KPt3AlO8 [Cm] was studied in r2SCAN meta-GGA, where its field gradient Vzz (K) equals 3.03 ×10²¹ V/m², its field gradient's asymmetry (K) equals 0.37, its quadrupole coupling size (K) equals 4.42 MHz, its highest NQR line (K) equals 2.26 MHz, its field gradient Vzz (Al) equals 1.11 ×10²¹ V/m² and its field gradient's asymmetry (Al) equals 0.65.
Within r²SCAN+rVV10, Tl2MnZr2Te6 [C2/m] is found to have a field gradient Vzz (Zr) of -2.30 ×10²¹ V/m², a field gradient's asymmetry (Zr) of 0.23, a quadrupole coupling size (Zr) of 9.78 MHz and a highest NQR line (Zr) of 2.91 MHz.
Within r²SCAN+rVV10, C18H14O [P-1] is found to have a field gradient Vzz (O) of -19.0 ×10²¹ V/m², a field gradient's asymmetry (O) of 0.36, a quadrupole coupling size (O) of 11.7 MHz and a highest NQR line (O) of 3.44 MHz.
Within r²SCAN+rVV10, RbCdBr3 [Pnma] is found to have a field gradient Vzz (Rb) of -2.14 ×10²¹ V/m², a field gradient's asymmetry (Rb) of 0.68, a quadrupole coupling size (Rb) of 6.90 MHz, a highest NQR line (Rb) of 3.70 MHz, a field gradient Vzz (Cd) of -4.59 ×10²¹ V/m² and a field gradient's asymmetry (Cd) of 0.72.
Cd(NO3)(OH) [P2_1/c] was studied in r2SCAN meta-GGA, where its field gradient Vzz (Cd) equals -12.2 ×10²¹ V/m², its field gradient's asymmetry (Cd) equals 0.34, its field gradient Vzz (N) equals -0.44 ×10²¹ V/m², its field gradient's asymmetry (N) equals 0.26, its quadrupole coupling size (N) equals 0.216 MHz and its highest NQR line (N) equals 0.176 MHz.
Sc2Zr3Sn4 [P2_1/c] was studied in r2SCAN meta-GGA, where its field gradient Vzz (Sc) equals 1.36 ×10²¹ V/m², its field gradient's asymmetry (Sc) equals 0.80, its quadrupole coupling size (Sc) equals 7.26 MHz and its highest NQR line (Sc) equals 1.45 MHz.
CsKFeCl4 [P2_1] was studied in r²SCAN+U+rVV10, where its field gradient Vzz (Cs) equals 2.88 ×10²¹ V/m², its field gradient's asymmetry (Cs) equals 0.94, its quadrupole coupling size (Cs) equals 0.239 MHz, its highest NQR line (Cs) equals 0.046 MHz, its field gradient Vzz (K) equals -1.19 ×10²¹ V/m² and its field gradient's asymmetry (K) equals 0.72.
K3Ag2PbCl9 [P-3m1] was studied in r²SCAN+rVV10, where its field gradient Vzz (Ag) equals -0.25 ×10²¹ V/m², its field gradient's asymmetry (Ag) equals 0.00, its field gradient Vzz (Pb) equals -2.72 ×10²¹ V/m² and its field gradient's asymmetry (Pb) equals 0.00.
Sc2TeSe [P6_3/mmc] was studied in r2SCAN meta-GGA, where its field gradient Vzz (Se) equals -1.04 ×10²¹ V/m² and its field gradient's asymmetry (Se) equals 0.00.
SrCd(SeO3)2 [P2_1/c] was studied in r2SCAN meta-GGA, where its field gradient Vzz (Sr) equals 3.76 ×10²¹ V/m², its field gradient's asymmetry (Sr) equals 0.59, its quadrupole coupling size (Sr) equals 27.8 MHz, its highest NQR line (Sr) equals 4.49 MHz, its field gradient Vzz (Cd) equals 5.84 ×10²¹ V/m² and its field gradient's asymmetry (Cd) equals 0.51.
Within r²SCAN+rVV10, Eu2GaI [P2_1/m] is found to have a field gradient Vzz (Ga) of -2.08 ×10²¹ V/m², a field gradient's asymmetry (Ga) of 0.94, a quadrupole coupling size (Ga) of 8.61 MHz, a highest NQR line (Ga) of 4.89 MHz, a field gradient Vzz (I) of 3.67 ×10²¹ V/m² and a field gradient's asymmetry (I) of 0.27.
Within r2SCAN meta-GGA, Rh2HfSn [I4/mmm] is found to have a field gradient Vzz (Rh) of -4.72 ×10²¹ V/m², a field gradient's asymmetry (Rh) of 0.00, a field gradient Vzz (Hf) of -4.86 ×10²¹ V/m², a field gradient's asymmetry (Hf) of 0.00, a quadrupole coupling size (Hf) of 396 MHz and a highest NQR line (Hf) of 84.8 MHz.
Within r2SCAN meta-GGA, Cu4AgAu5 [P4/mmm] is found to have a field gradient Vzz (Ag) of -2.16 ×10²¹ V/m² and a field gradient's asymmetry (Ag) of 0.00.
Within r2SCAN meta-GGA, Ni2CuAl [Cmmm] is found to have a field gradient Vzz (Ni) of 3.51 ×10²¹ V/m², a field gradient's asymmetry (Ni) of 0.83, a quadrupole coupling size (Ni) of 13.7 MHz, a highest NQR line (Ni) of 7.62 MHz, a field gradient Vzz (Cu) of 1.29 ×10²¹ V/m² and a field gradient's asymmetry (Cu) of 0.23.
Cd2Br3F [C2/m] was studied in r²SCAN+rVV10, where its field gradient Vzz (F) equals -6.21 ×10²¹ V/m² and its field gradient's asymmetry (F) equals 0.19.
Within r2SCAN meta-GGA, Ta2InC [P6_3/mmc] is found to have a field gradient Vzz (Ta) of 11.3 ×10²¹ V/m², a field gradient's asymmetry (Ta) of 0.00, a quadrupole coupling size (Ta) of 868 MHz, a highest NQR line (Ta) of 186 MHz, a field gradient Vzz (In) of -19.5 ×10²¹ V/m² and a field gradient's asymmetry (In) of 0.00.
Yb2YTaO7 [Cmcm] was studied in r2SCAN meta-GGA, where its field gradient Vzz (Y) equals 10.5 ×10²¹ V/m², its field gradient's asymmetry (Y) equals 0.86, its field gradient Vzz (Ta) equals 32.7 ×10²¹ V/m², its field gradient's asymmetry (Ta) equals 0.32, its quadrupole coupling size (Ta) equals 2506 MHz and its highest NQR line (Ta) equals 531 MHz.
zircon-type YAsO4 [I41/amd] was studied in r2SCAN meta-GGA, where its field gradient Vzz (O) equals 12.7 ×10²¹ V/m², its field gradient's asymmetry (O) equals 0.10, its quadrupole coupling size (O) equals 7.87 MHz and its highest NQR line (O) equals 2.36 MHz.
Sc5AlSb2 [I4/mcm] was studied in r2SCAN meta-GGA, where its field gradient Vzz (Al) equals 1.89 ×10²¹ V/m², its field gradient's asymmetry (Al) equals 0.00, its quadrupole coupling size (Al) equals 6.71 MHz, its highest NQR line (Al) equals 2.01 MHz, its field gradient Vzz (Sb) equals -11.3 ×10²¹ V/m² and its field gradient's asymmetry (Sb) equals 0.87.
BaAu2GaGe [P4/nmm] was studied in r2SCAN meta-GGA, where its field gradient Vzz (Ba) equals 2.04 ×10²¹ V/m², its field gradient's asymmetry (Ba) equals 0.00, its quadrupole coupling size (Ba) equals 11.7 MHz, its highest NQR line (Ba) equals 5.83 MHz, its field gradient Vzz (Ga) equals -1.81 ×10²¹ V/m² and its field gradient's asymmetry (Ga) equals 0.00.
Ca4PI5 [C2/m] was studied in r²SCAN+rVV10, where its field gradient Vzz (P) equals -0.44 ×10²¹ V/m² and its field gradient's asymmetry (P) equals 0.03.
Within r²SCAN+rVV10, NaUS3 [P21/m] is found to have a field gradient Vzz (Na) of -0.124 ×10²¹ V/m², a field gradient's asymmetry (Na) of 0.18, a quadrupole coupling size (Na) of 0.312 MHz and a highest NQR line (Na) of 0.157 MHz.
Within r2SCAN meta-GGA, V2FeNi6 [C2/m] is found to have a field gradient Vzz (V) of 0.44 ×10²¹ V/m², a field gradient's asymmetry (V) of 0.39, a quadrupole coupling size (V) of 0.549 MHz, a highest NQR line (V) of 0.116 MHz, a field gradient Vzz (Fe) of 0.96 ×10²¹ V/m² and a field gradient's asymmetry (Fe) of 0.67.
Within r2SCAN meta-GGA, AcBeGeH [P3m1] is found to have a field gradient Vzz (Ac) of 5.81 ×10²¹ V/m², a field gradient's asymmetry (Ac) of 0.00, a field gradient Vzz (Be) of 0.025 ×10²¹ V/m², a field gradient's asymmetry (Be) of 0.00, a quadrupole coupling size (Be) of 0.033 MHz and a highest NQR line (Be) of 0.016 MHz.